Computed values

r2SCAN predicts that Ni3Au2AgIn2 (Amm2) has a cell volume (16 atoms) of 249.6 Å³. PBEsol predicts that TaNb2Mo3 intermetallic (No. 123) has a cell volume of 97.81 Å³ and a number of atoms in the cell of 6. HSE06 gives BaCa2Br6 (P-31m) a cell volume of 337.1 Å³, a number of atoms in the cell of 9 and a volume per atom of 37.46 Å³. PBEsol gives GaBi intermetallic (No. 166) a cell volume (hexagonal axes, Z = 3) of 152.7 Å³ and a volume per atom of 25.45 Å³. MS-B86bl predicts that Mg3Sr (Fm-3m) has a cell volume (Z = 4) of 468.4 Å³. PBEsol gives NiCuAl2 intermetallic (No. 225) a cell volume of 195.7 Å³ and a number of atoms in the cell of 16. r2SCAN gives Ca2Ni6SiC (No. 166) a cell volume (hexagonal axes, Z = 3) of 409.4 Å³ and a volume per atom of 13.65 Å³. r2SCAN predicts that CaCuN (P4/mmm) has a cell volume of 45.87 Å³, a number of atoms in the cell of 3 and a volume per atom of 15.29 Å³. SevenNet-l3i5 (machine-learned potential) gives Sr2PdO3 (strontium palladium oxide) (No. 71) a cell volume of 187.7 Å³ and a number of formula units Z of 2. vdW-DF-cx gives Ge2As2Se5 (No. 164) a cell volume of 199.6 Å³, a number of atoms in the cell of 9 and a volume per atom of 22.18 Å³. PBE gives IrNiGeSi (Pmc21) a cell volume (Z = 2) of 114.4 Å³ and a volume per atom of 14.30 Å³. HSE06+D3(BJ) gives Mg2Ga2S2Se3 (No. 164) a cell volume of 188.0 Å³ and a number of formula units Z of 1.